{"formula": "WCl3", "sg": "P1", "xc": "r2SCAN+U+rVV10", "average on-site force constant of W [N/m]": 291, "average on-site force constant of Cl [N/m]": 120}
{"formula": "MgCrV(PO4)2F2", "sg": "P-1", "xc": "r2SCAN+U", "average on-site force constant of Mg [N/m]": 185, "average on-site force constant of Cr [N/m]": 415, "average on-site force constant of V [N/m]": 330, "average on-site force constant of P [N/m]": 1004, "average on-site force constant of O [N/m]": 363, "average on-site force constant of F [N/m]": 145}